| Formula | Symmetry | Case | Theory | ML-potential diffusion barrier for interstitial copper along the most favourable path [eV] |
|---|---|---|---|---|
| Cd2Sb2O7 | Fd-3m | ion: Cu, by: interstitial, directions: 1 | a learned potential (on structures that it relaxed and DFT didn't) | 2.42 |
| Zr4N | Cmce | ion: Cu, by: interstitial, directions: 1 | a learned potential (on structures that it relaxed and DFT didn't) | 0.28 |